Calculated properties

Mn1 Si2 W4 (C2); r²SCAN; net spin moment 0.00 Bohr magnetons per atom
1T-NiTe2 (P-3m1); r2SCAN+rVV10; net spin moment 0.00 Bohr magnetons per atom